Compound & Space group & System & Theory & Remark & Result \\
\hline
monoclinic Cs$_3$Rb$_2$KH$_6$ & C2/m, no. 12 & - & hybrid DFT (HSE06) & - & calculated min. direct gap 3.48 eV; calculated E$_g$^SOC 3.43 eV \\
monoclinic W$_2$OF$_8$ & C2/m, no. 12 & (001) in-plane biaxial strain of +1.2% & r2SCAN+rVV10 & without LO-TO splitting & highest-frequency Γ mode without LO–TO splitting 859 cm⁻¹ \\
trigonal NdHoGeCl$_2$ & P3m1, no. 156 & - & r2SCAN+rVV10 & - & energy separation between the two highest valence bands 0.00 eV \\
ZrNb2Al2 & P4/mbm & - & DFT (r2SCAN) & - & unscreened plasma frequency 4.06 eV; rms electron group velocity at E$_F$ 4.42 ×10⁵ m/s; bulk resistivity × electron mean free path 13.6 ×10⁻¹⁶ Ω m²; lowest free-carrier plasma energy 2.77 eV; maximum Drude plasma frequency 5.84 eV; figure of merit ρλ along the optimal transport axis 6.79 ×10⁻¹⁶ Ω m² \\
Al in place of Ge at the interface of NiGe(212) on Ge(001) & - & 1.55×10¹⁴ per cm² & hybrid DFT (HSE06) & a coarse k-mesh; an idealized interface; the same calculation in r2SCAN failed its lab check & Schottky barrier height change for electrons relative to the clean interface 0.03 eV \\
tetragonal ThCuSiTe & P4/nmm, no. 129 & - & DFT (r2SCAN) & - & mean atomic volume 22.6 A^3/atom \\
monoclinic C$_{14}$H$_{13}$PS & P2$_1$, no. 4 & - & r2SCAN+rVV10 & - & energy separation between the two highest valence bands 0.00 eV \\
rhombohedral LiHfS$_2$ & R3m, no. 160 & - & G0W0@r2SCAN & - & quasiparticle band narrowing at the Fermi energy (G₀W₀ on top of r²SCAN) 1 %; occupied band width W$_{occ}$ (G0W0 starting from r²SCAN) 1.11 eV; Fermi-level renormalisation factor Z from single-shot GW on r²SCAN 0.67 \\